Simulation summary

Q: What does r²SCAN give for monoclinic Ga<sub>2</sub>GeMgN<sub>4</sub> (Pc)?
A: The unit-cell volume (Z = 2) is 184.5 Å³.